With r2SCAN+rVV10, we obtain for Bi2Au2Ca3 (Cmmm) an average Bader volume of Ca of 14.7 Å3, an average Bader volume of Au of 27.5 Å3 and an average Bader volume of Bi of 42.8 Å3.
Calculations on Sn2RhNiBa (I-4m2) with r2SCAN yield an average Bader volume of Ba of 27.0 Å3, an average Bader volume of Ni of 17.7 Å3, an average Bader volume of Rh of 23.1 Å3 and an average Bader volume of Sn of 26.2 Å3.
Calculations on Sn2FeNb (I4mm) with r2SCAN yield an average Bader volume of Nb of 16.0 Å3, an average Bader volume of Fe of 14.1 Å3 and an average Bader volume of Sn of 24.4 Å3.
Calculations on PdAuZn5 (P4/mmm) with r2SCAN yield an average Bader volume of Pd of 19.2 Å3, an average Bader volume of Au of 22.9 Å3 and an average Bader volume of Zn of 13.7 Å3.
Calculations on Y5O10Se2Cl3 (C2/m) with r2SCAN yield an average Bader volume of Y of 12.7 Å3, an average Bader volume of Se of 14.6 Å3, an average Bader volume of Cl of 30.3 Å3 and an average Bader volume of O of 13.9 Å3.
Calculations on FeTiSb (F-43m) with r2SCAN yield an average Bader volume of Ti of 11.8 Å3, an average Bader volume of Fe of 15.6 Å3 and an average Bader volume of Sb of 26.6 Å3.
Calculations on Sb2XeF14 (P-1) with r2SCAN+rVV10 yield an average Bader volume of Sb of 8.3 Å3, an average Bader volume of Xe of 19.2 Å3 and an average Bader volume of F of 14.8 Å3.
With r2SCAN, we obtain for VO5As (Cc) an average Bader volume of V of 6.6 Å3, an average Bader volume of As of 7.5 Å3 and an average Bader volume of O of 14.7 Å3.
With r2SCAN, we obtain for SrSi (Pnma) an average Bader volume of Sr of 21.5 Å3 and an average Bader volume of Si of 33.6 Å3.
Calculations on Mg2Co12As7 (P-6) with r2SCAN yield an average Bader volume of Mg of 5.8 Å3, an average Bader volume of Co of 11.5 Å3 and an average Bader volume of As of 17.0 Å3.
With r2SCAN, we obtain for Ti4Bi4CaO15 (Cmc21) an average Bader volume of Ca of 11.2 Å3, an average Bader volume of Bi of 17.8 Å3, an average Bader volume of Ti of 7.0 Å3 and an average Bader volume of O of 12.8 Å3.
With r2SCAN+rVV10, we obtain for Zr3MnRb2S8 (R3m) an average Bader volume of Rb of 29.4 Å3, an average Bader volume of Mn of 11.5 Å3, an average Bader volume of Zr of 12.3 Å3 and an average Bader volume of S of 31.1 Å3.
With r2SCAN, we obtain for In2TlLi3O6 (C2/m) an average Bader volume of Li of 3.4 Å3, an average Bader volume of Tl of 15.1 Å3, an average Bader volume of In of 11.4 Å3 and an average Bader volume of O of 14.5 Å3.
Calculations on C6H18N2O10Te2V2 (P21/c) with r2SCAN+U+rVV10 yield an average Bader volume of N of 8.5 Å3, an average Bader volume of H of 5.3 Å3, an average Bader volume of V of 7.2 Å3, an average Bader volume of C of 8.6 Å3, an average Bader volume of O of 15.6 Å3 and an average Bader volume of Te of 17.3 Å3.
With r2SCAN+rVV10, we obtain for C19H13Cl2NO2S (P-1) an average Bader volume of C of 9.5 Å3, an average Bader volume of H of 6.3 Å3, an average Bader volume of O of 19.0 Å3, an average Bader volume of N of 11.7 Å3, an average Bader volume of S of 27.1 Å3 and an average Bader volume of Cl of 28.0 Å3.
With r2SCAN, we obtain for PbLiNaO3 (C2/m) an average Bader volume of Na of 7.8 Å3, an average Bader volume of Li of 3.5 Å3, an average Bader volume of Pb of 13.8 Å3 and an average Bader volume of O of 15.7 Å3.
With r2SCAN, we obtain for Sc6TeSe5 (C2/m) an average Bader volume of Sc of 11.8 Å3, an average Bader volume of Te of 35.9 Å3 and an average Bader volume of Se of 29.6 Å3.
Calculations on C15H18ClNO (P21) with r2SCAN+rVV10 yield an average Bader volume of C of 9.5 Å3, an average Bader volume of H of 6.5 Å3, an average Bader volume of O of 17.4 Å3, an average Bader volume of N of 11.0 Å3 and an average Bader volume of Cl of 30.6 Å3.
With r2SCAN+rVV10, we obtain for SnBi3Sb4 (Amm2) an average Bader volume of Sn of 27.7 Å3, an average Bader volume of Bi of 31.4 Å3 and an average Bader volume of Sb of 33.5 Å3.
With r2SCAN+U, we obtain for NpNaRb2Cl6 (P21/c) an average Bader volume of Rb of 29.2 Å3, an average Bader volume of Na of 9.3 Å3, an average Bader volume of Np of 20.9 Å3 and an average Bader volume of Cl of 36.6 Å3.
Calculations on Zr2CeF11 (Ibam) with r2SCAN+U yield an average Bader volume of Ce of 17.1 Å3, an average Bader volume of Zr of 9.7 Å3 and an average Bader volume of F of 15.1 Å3.
Calculations on Zn4Pd5Mo (P4/mmm) with r2SCAN yield an average Bader volume of Mo of 14.6 Å3, an average Bader volume of Pd of 16.4 Å3 and an average Bader volume of Zn of 11.2 Å3.
Calculations on CuK5PoO2 (P4/mmm) with r2SCAN+rVV10 yield an average Bader volume of K of 22.9 Å3, an average Bader volume of Cu of 30.1 Å3, an average Bader volume of Po of 64.5 Å3 and an average Bader volume of O of 18.4 Å3.
With r2SCAN, we obtain for GaInZn2O5 (P63/mmc) an average Bader volume of Zn of 10.4 Å3, an average Bader volume of In of 11.8 Å3, an average Bader volume of Ga of 7.9 Å3 and an average Bader volume of O of 13.0 Å3.